Computed values

ScNiAs (space group P63mc); DFT-r2SCAN; per-atom electron population of the occupied Sc(3d) states 2.0; scandium 3d band centre (filled states only, Fermi level at zero) -3.18 eV; per-atom electron population of the occupied Ni(3d) states 8.9; nickel 3d band centre (filled states only, Fermi level at zero) -2.48 eV; per-atom electron population of the occupied As(4s) states 1.6; arsenic 4s band centre (filled states only, Fermi level at zero) -12.52 eV
ZrIn3 (space group I4/mmm); DFT-r2SCAN; per-atom electron population of the occupied Zr(4d) states 3.3; zirconium 4d band centre (filled states only, Fermi level at zero) -1.62 eV; per-atom electron population of the occupied In(5s) states 1.1; indium 5s band centre (filled states only, Fermi level at zero) -5.53 eV; per-atom electron population of the occupied In(5p) states 2.0; indium 5p band centre (filled states only, Fermi level at zero) -3.23 eV
AgZn2 (space group Fd-3m); DFT-r2SCAN; per-atom electron population of the occupied Ag(4d) states 9.9; silver 4d band centre (filled states only, Fermi level at zero) -5.07 eV; per-atom electron population of the occupied Zn(3d) states 10; zinc 3d band centre (filled states only, Fermi level at zero) -8.05 eV
Ti2Ta8Ru (space group C2/m); DFT-r2SCAN; per-atom electron population of the occupied Ti(3d) states 2.9; titanium 3d band centre (filled states only, Fermi level at zero) -1.31 eV; per-atom electron population of the occupied Ta(5d) states 4.0; tantalum 5d band centre (filled states only, Fermi level at zero) -1.89 eV; per-atom electron population of the occupied Ru(4d) states 7.2; ruthenium 4d band centre (filled states only, Fermi level at zero) -2.97 eV
Ti3PdN (space group I4/mcm); DFT-r2SCAN; per-atom electron population of the occupied Ti(3d) states 2.7; titanium 3d band centre (filled states only, Fermi level at zero) -2.19 eV; per-atom electron population of the occupied Pd(4d) states 9.1; palladium 4d band centre (filled states only, Fermi level at zero) -3.82 eV; per-atom electron population of the occupied N(2p) states 4.2; nitrogen 2p band centre (filled states only, Fermi level at zero) -5.52 eV
VPd5P (space group P4/mmm); DFT-r2SCAN; per-atom electron population of the occupied V(3d) states 3.6; vanadium 3d band centre (filled states only, Fermi level at zero) -1.80 eV; per-atom electron population of the occupied Pd(4d) states 9.2; palladium 4d band centre (filled states only, Fermi level at zero) -3.54 eV; per-atom electron population of the occupied P(3p) states 3.5; phosphorus 3p band centre (filled states only, Fermi level at zero) -5.57 eV
Cs3Ag2MnBr9 (space group P-3m1); r2SCAN+U+rVV10; per-atom electron population of the occupied Cs(5p) states 6.0; cesium 5p band centre (filled states only, Fermi level at zero) -7.03 eV; per-atom electron population of the occupied Ag(4d) states 9.7; silver 4d band centre (filled states only, Fermi level at zero) -3.53 eV; per-atom electron population of the occupied Mn(3d) states 5.2; manganese 3d band centre (filled states only, Fermi level at zero) -3.86 eV
Y2Co5Ga2 (space group R-3m); DFT-r2SCAN; per-atom electron population of the occupied Y(4d) states 2.3; yttrium 4d band centre (filled states only, Fermi level at zero) -2.31 eV; per-atom electron population of the occupied Co(3d) states 7.8; cobalt 3d band centre (filled states only, Fermi level at zero) -2.18 eV; per-atom electron population of the occupied Ga(4s) states 1.2; gallium 4s band centre (filled states only, Fermi level at zero) -7.09 eV